Calculated properties

We ran r²SCAN on Tl2Cd3Te4 (Ibam) and found that its unit cell volume (Z = 4) is 1258 Å³.

When CdAgZn (P-6m2, #187) is calculated with HSE, the unit cell volume (Z = 1) is 53.88 Å³ and the volume per atom is 17.96 Å³.